Computed values

Within r²SCAN+rVV10, Ca<sub>2</sub>Eu<sub>2</sub>Bi<sub>2</sub>O (I4/mmm) is found to have a shortest Eu–O distance of 2.42 Å, a shortest Ca–O distance of 2.77 Å and a shortest Ca–Bi distance of 3.20 Å. C<sub>20</sub>H<sub>18</sub>B<sub>2</sub>N<sub>2</sub>O<sub>12</sub> (P-1) was studied in r²SCAN+rVV10, where its shortest H–O distance equals 0.98 Å, its shortest H–N distance equals 1.05 Å, its shortest C–H distance equals 1.08 Å, its shortest C–O distance equals 1.24 Å, its shortest B–O distance equals 1.36 Å and its nearest-neighbour spacing d(C–C) equals 1.38 Å. CrTaNbO<sub>6</sub> (P4<sub>2</sub>nm) was studied in r²SCAN+U, where its shortest Cr–O distance equals 1.97 Å, its shortest Ta–O distance equals 1.97 Å and its shortest Nb–O distance equals 2.01 Å. Within r²SCAN, ZnGa<sub>14</sub>Sn (P4/mmm) is found to have a nearest-neighbour spacing d(Ga–Ga) of 2.81 Å, a shortest Ga–Sn distance of 2.89 Å and a shortest Zn–Ga distance of 2.89 Å. Within r²SCAN, BaScF<sub>5</sub> (C2/c) is found to have a shortest Sc–F distance of 2.05 Å and a shortest Ba–F distance of 2.65 Å. Na4GeS4 (P-421c) was studied in r²SCAN, where its shortest Ge–S distance equals 2.23 Å and its shortest Na–S distance equals 2.77 Å. KCo(SeO4)2 (C2/m) was studied in r²SCAN+U, where its shortest Se–O distance equals 1.61 Å and its shortest K–O distance equals 2.81 Å. SrYCuSe<sub>2</sub>S (Cmcm) was studied in r²SCAN, where its shortest Cu–S distance equals 2.39 Å, its shortest Cu–Se distance equals 2.45 Å, its shortest Y–S distance equals 2.75 Å and its shortest Sr–S distance equals 3.03 Å.